{"formula": "Pd3As2S8", "sg": "P-3m1", "case": "at 600 K", "xc": "r²SCAN+rVV10", "lattice heat conductivity [W m⁻¹ K⁻¹]": 1.1, "lattice thermal conductivity κ_pure of isotopically pure material [W m⁻¹ K⁻¹]": 1.1, "lattice thermal conductivity of a polycrystal with 100 nm grains [W m⁻¹ K⁻¹]": 0.85, "thermal diffusivity α (lattice only) [mm²/s]": 0.65, "volumetric heat capacity at constant volume [MJ/(m³ K)]": 1.70, "Cv-weighted anharmonic phonon linewidth as % of frequency": 3.2}